When Sc$_2$HfSb$_3$ in I4/mmm is calculated with r2SCAN+rVV10, the shortest Hf–Sb distance is 2.89 Å and the shortest Sc–Sb distance is 2.91 Å.
When Ti$_4$Ir$_3$ in I4/mmm is calculated with DFT-r2SCAN, the bulk modulus K is 213 GPa.
We ran DFT-HSE06 on Tl5CrSe4 in C2/m and found that its calculated energy gap is 0.14 eV.
When YInBr$_6$ in C2 (absolute temperature 300 K) is calculated with r2SCAN+rVV10, the upper cut-off frequency enclosing 50% of the integrated spectral thermal conductivity κ(ω) is 24 cm^-1 and the upper cut-off frequency enclosing 90% of the integrated spectral thermal conductivity κ(ω) is 66 cm^-1.
We ran r2SCAN with HSE06 band edges on a magnesium vacancy (V$_{\mathrm{Mg}}$) in triclinic Mg$_2$B$_2$O$_5$ (2i position, fractional coordinates 0.27, 0.63, 0.9) (remark: further charges may be stable) and found that its photoluminescence linewidth at 300 K for recombination of a conduction-band electron with the defect in charge state -1 is 0.88 eV.
We ran DFT-r2SCAN on FePb4 in P4/mcc (on the lattice of FeSn4) and found that its calculated energy gap is 0.00 eV.
When melt-quenched amorphous P$_{0.11}$Se$_{0.62}$S$_{0.27}$ is calculated with r2SCAN+rVV10 (remark: a learned potential made the glass), the density is 3.41 g/cm³.
When Sr$_2$FeMoSe$_6$ in Fm$\bar{3}$m is calculated with DFT-PBEsol, the heat of formation is -0.71 eV per atom.
We ran r2SCAN with spin–orbit coupling on Bi4TeS5 in C2/m (remark: The undoped crystal's own electrons and holes change the coefficient by 10 μV/K or more up to 10¹⁸ per cm³ at 300 K, up to 10²⁰ at 600 K and up to 10²⁰ at 900 K, and the second set's often at heavier doping and lower temperature too. Those values, of which some even have their sign reversed, hang on the gap, and on giving electrons and holes the same relaxation time. r2SCAN usually makes a gap too narrow. HSE06 gives these bands a gap of 0.33 eV) and found that its intrinsic S at T = 300 K (DOS scattering model) is -331 μV/K, its intrinsic S at T = 600 K (DOS scattering model) is -200 μV/K and its intrinsic S at T = 900 K (DOS scattering model) is -157 μV/K.
When Na3Fe2SnO6 in C2 is calculated with r2SCAN+U, the electron effective mass m$_n$* (density of states) is 15 m₀, the effective conduction band density of states (300 K) is 1.4e+21 per cm³, the E(next same-spin CB) − E(lowest CB) is 0.04 eV, the hole density-of-states effective mass is 36 m₀, the effective density of states at the valence band edge at 300 K is 5.5e+21 per cm³ and the energy offset ΔE to the next same-spin valence band is 0.94 eV.
When LaMg$_5$Sb$_4$ in P$\bar{3}$m1 is calculated with r2SCAN+rVV10, the g(E$_F$) is 0.25 per eV per atom.
When Be4Si2O7(OH)2 in Cmc21 is calculated with DFT-r2SCAN (remark: without LO-TO splitting), the maximum zone-center phonon frequency (no LO-TO splitting) is 3730 cm^-1.
When Ca$_3$Y$_3$AgS$_8$ in R$\bar{3}$m is calculated with DFT-r2SCAN, the ratio of bulk modulus to shear modulus is 1.66, the longitudinal speed of sound is 5.78 km/s, the transverse speed of sound is 3.34 km/s, the average sound velocity is 3.71 km/s, the Debye temperature is 386 K and the minimum lattice thermal conductivity is 0.85 W/m-K.
We ran r2SCAN+rVV10 on the Fm$\bar{3}$m Al(111)/I4/mcm Nb$_5$Ge$_3$(110) interface, coincidence cell 2 and found that its work of separation per unit area is 3.22 J m-2, its shortest interatomic distance across the interface is 2.52 Å and its contact potential difference is 0.275 eV.
When AgMg$_4$(AsO$_4$)$_3$ in I$\bar{4}$2d is calculated with DFT-HSE06, the calculated smallest direct band-gap energy E$_g$,dir is 4.05 eV and the calculated electronic band gap E$_g$ with SOC included is 3.88 eV.
When B2 IrGa is calculated with DFT-r2SCAN, the g(E$_F$) is 0.26 per eV per atom.
We ran r2SCAN with spin–orbit coupling on Cl6 K2 La1 Rb1 in R3, No. 146 and found that its valence-band spin splitting is 18 meV and its conduction band spin-splitting energy is 4 meV.
We ran r2SCAN+U+rVV10 shifted to the HSE06 gap on Na$_4$MnCl$_6$F in I$\bar{4}$m2 and found that its refractive index n (λ → ∞) is 1.70, its high-frequency dielectric constant is 2.90, its n at 589 nm is 1.84, its Δn (long-wavelength limit) is 0.140, its double refraction for 589 nm light is 0.341 and its photon energy hν at the 1 per micron onset of direct absorption is 1.69 eV.
When SiB$_{31}$P$_{32}$ in P$\bar{4}$3m is calculated with r2SCAN+rVV10, the atomic volume is 11.8 Å3/atom.
When MnCo$_2$Pb$_3$ in Cmmm (at the lattice parameters of MnCo$_2$Sn$_3$) is calculated with DFT-r2SCAN, the lowest zone-center optical phonon frequency (negative if imaginary) is 65.15 cm^-1.
When Mg$_3$Pt$_2$Al in Fd$\bar{3}$m is calculated with DFT-r2SCAN, the density is 7.90 g/cm³, the energy relative to competing phases is -24 meV per atom, the energy of cohesion is 4.20 eV per atom and the DOS at the Fermi level is 0.37 per eV per atom.
When HfNbRuZn in I4/mmm is calculated with DFT-HSE06, the lowest zone-center optical phonon frequency (negative if imaginary) is 97.83 cm^-1.
We ran WC on Sr4SnTe5 in R-3m (remark: doubtful: it includes the strain energy of another functional's geometry) and found that its heat of formation is -1.44 eV per atom.
When ordered CdI$_{0.5}$Cl$_{1.5}$ in C2/m is calculated with r2SCAN+rVV10, the area-normalized exfoliation energy is 10.4 meV/Å², the E$_{exf}$ is 46 meV per atom, the monolayer ionization energy is 6.79 eV and the E$_{vac}$ − E$_{CBM}$ (monolayer) is 3.42 eV.